DFT results

[r²SCAN+rVV10] niobium oxytribromide (NbOBr3) (space group P-42_1m): molar heat capacity at constant volume at 50 K = 47.5 J/(mol K), molar heat capacity at constant volume at 100 K = 78.5 J/(mol K), molar heat capacity at constant volume at 200 K = 103.5 J/(mol K), molar heat capacity at constant volume at 298 K = 112.5 J/(mol K), molar heat capacity at constant volume at 600 K = 121.0 J/(mol K), molar heat capacity at constant volume at 1000 K = 123.0 J/(mol K)
[r²SCAN+U] PbCo2(HPO3)3 (space group Cm): molar heat capacity at constant volume at 50 K = 58 J/(mol K), molar heat capacity at constant volume at 100 K = 135 J/(mol K), molar heat capacity at constant volume at 200 K = 223 J/(mol K), molar heat capacity at constant volume at 298 K = 277 J/(mol K), molar heat capacity at constant volume at 600 K = 365 J/(mol K), molar heat capacity at constant volume at 1000 K = 407 J/(mol K)
[r2SCAN] Sr6CuRu2O12 (space group C2/m): molar heat capacity at constant volume at 50 K = 90 J/(mol K), molar heat capacity at constant volume at 100 K = 223 J/(mol K), molar heat capacity at constant volume at 200 K = 370 J/(mol K), molar heat capacity at constant volume at 298 K = 435 J/(mol K), molar heat capacity at constant volume at 600 K = 498 J/(mol K), molar heat capacity at constant volume at 1000 K = 514 J/(mol K)
[r²SCAN+rVV10] AlAs2NaRb2 (space group Ibam): molar heat capacity at constant volume at 50 K = 61.2 J/(mol K), molar heat capacity at constant volume at 100 K = 105.6 J/(mol K), molar heat capacity at constant volume at 200 K = 134.4 J/(mol K), molar heat capacity at constant volume at 298 K = 142.2 J/(mol K), molar heat capacity at constant volume at 600 K = 147.6 J/(mol K), molar heat capacity at constant volume at 1000 K = 148.8 J/(mol K)
[r²SCAN+U] iron(II) titanate (FeTiO3) (space group P1): molar heat capacity at constant volume at 50 K = 9.0 J/(mol K), molar heat capacity at constant volume at 100 K = 34.0 J/(mol K), molar heat capacity at constant volume at 200 K = 74.5 J/(mol K), molar heat capacity at constant volume at 298 K = 95.5 J/(mol K), molar heat capacity at constant volume at 600 K = 116.0 J/(mol K), molar heat capacity at constant volume at 1000 K = 121.5 J/(mol K) [measured: FeTiO3 (ilmenite, R-3): heat capacity 99.5 J/(mol K) (298 K)]
[r2SCAN] NiS14Si2Y6 (space group P3): molar heat capacity at constant volume at 50 K = 110 J/(mol K), molar heat capacity at constant volume at 100 K = 288 J/(mol K), molar heat capacity at constant volume at 200 K = 451 J/(mol K), molar heat capacity at constant volume at 298 K = 511 J/(mol K), molar heat capacity at constant volume at 600 K = 557 J/(mol K), molar heat capacity at constant volume at 1000 K = 568 J/(mol K)
[r²SCAN+rVV10] BaSnTe2 (space group P2_1/c): molar heat capacity at constant volume at 50 K = 61.2 J/(mol K), molar heat capacity at constant volume at 100 K = 86.4 J/(mol K), molar heat capacity at constant volume at 200 K = 96.0 J/(mol K), molar heat capacity at constant volume at 298 K = 98.0 J/(mol K), molar heat capacity at constant volume at 600 K = 99.2 J/(mol K), molar heat capacity at constant volume at 1000 K = 99.6 J/(mol K)
[r²SCAN+rVV10] C12H8S4 (space group P-1): molar heat capacity at constant volume at 50 K = 58 J/(mol K), molar heat capacity at constant volume at 100 K = 103 J/(mol K), molar heat capacity at constant volume at 200 K = 180 J/(mol K), molar heat capacity at constant volume at 298 K = 247 J/(mol K), molar heat capacity at constant volume at 600 K = 396 J/(mol K), molar heat capacity at constant volume at 1000 K = 485 J/(mol K)
[r2SCAN] La3BiO7 (space group Cmcm): molar heat capacity at constant volume at 50 K = 50 J/(mol K), molar heat capacity at constant volume at 100 K = 116 J/(mol K), molar heat capacity at constant volume at 200 K = 196 J/(mol K), molar heat capacity at constant volume at 298 K = 230 J/(mol K), molar heat capacity at constant volume at 600 K = 262 J/(mol K), molar heat capacity at constant volume at 1000 K = 270 J/(mol K)
[r2SCAN] HfO6SrW (space group P-31c): molar heat capacity at constant volume at 50 K = 38.7 J/(mol K), molar heat capacity at constant volume at 100 K = 80.1 J/(mol K), molar heat capacity at constant volume at 200 K = 136.8 J/(mol K), molar heat capacity at constant volume at 298 K = 171.0 J/(mol K), molar heat capacity at constant volume at 600 K = 207.0 J/(mol K), molar heat capacity at constant volume at 1000 K = 217.8 J/(mol K)
[r2SCAN] BaO5RhSr2 (space group Immm): molar heat capacity at constant volume at 50 K = 39.6 J/(mol K), molar heat capacity at constant volume at 100 K = 95.4 J/(mol K), molar heat capacity at constant volume at 200 K = 161.1 J/(mol K), molar heat capacity at constant volume at 298 K = 189.0 J/(mol K), molar heat capacity at constant volume at 600 K = 214.2 J/(mol K), molar heat capacity at constant volume at 1000 K = 220.5 J/(mol K)
[r2SCAN] LaNi4Si (space group Cmmm): molar heat capacity at constant volume at 50 K = 36.0 J/(mol K), molar heat capacity at constant volume at 100 K = 88.2 J/(mol K), molar heat capacity at constant volume at 200 K = 127.8 J/(mol K), molar heat capacity at constant volume at 298 K = 139.2 J/(mol K), molar heat capacity at constant volume at 600 K = 147.0 J/(mol K), molar heat capacity at constant volume at 1000 K = 148.8 J/(mol K)
[r²SCAN+rVV10] rubidium guanidinate (CH4N3Rb) (space group Pnma): molar heat capacity at constant volume at 50 K = 31.5 J/(mol K), molar heat capacity at constant volume at 100 K = 55.8 J/(mol K), molar heat capacity at constant volume at 200 K = 79.2 J/(mol K), molar heat capacity at constant volume at 298 K = 100.8 J/(mol K), molar heat capacity at constant volume at 600 K = 147.6 J/(mol K), molar heat capacity at constant volume at 1000 K = 177.3 J/(mol K)
[r²SCAN+rVV10] hexagonal Sb2Te (space group P-3m1): molar heat capacity at constant volume at 50 K = 42.9 J/(mol K), molar heat capacity at constant volume at 100 K = 63.3 J/(mol K), molar heat capacity at constant volume at 200 K = 71.7 J/(mol K), molar heat capacity at constant volume at 298 K = 73.2 J/(mol K), molar heat capacity at constant volume at 600 K = 74.4 J/(mol K), molar heat capacity at constant volume at 1000 K = 74.7 J/(mol K)
[r²SCAN+rVV10] RbSH (space group P21/m): molar heat capacity at constant volume at 50 K = 29.1 J/(mol K), molar heat capacity at constant volume at 100 K = 45.3 J/(mol K), molar heat capacity at constant volume at 200 K = 57.9 J/(mol K), molar heat capacity at constant volume at 298 K = 62.1 J/(mol K), molar heat capacity at constant volume at 600 K = 66.0 J/(mol K), molar heat capacity at constant volume at 1000 K = 69.0 J/(mol K) [measured: RbSH (α): heat capacity 18.9 cal/(mol K) (298 to 403 K, constant Cp from heat content over range)]
[r²SCAN+U+rVV10] O1-cobalt dioxide (CoO2) (space group P-3m1): molar heat capacity at constant volume at 50 K = 3.9 J/(mol K), molar heat capacity at constant volume at 100 K = 12.3 J/(mol K), molar heat capacity at constant volume at 200 K = 34.2 J/(mol K), molar heat capacity at constant volume at 298 K = 49.8 J/(mol K), molar heat capacity at constant volume at 600 K = 67.2 J/(mol K), molar heat capacity at constant volume at 1000 K = 72.0 J/(mol K)